Computed values

Compound, Symmetry, Theory, Result
Cs3Ta(O2)4 (cesium tetraperoxotantalate), "I-42m, tetragonal", r²SCAN+rVV10, crystal density 5.31 g/cm3; atomization energy per atom 4.42 eV/atom
KSrBi2O6, R3, r2SCAN meta-GGA, net magnetic moment μ 0.00 μB/atom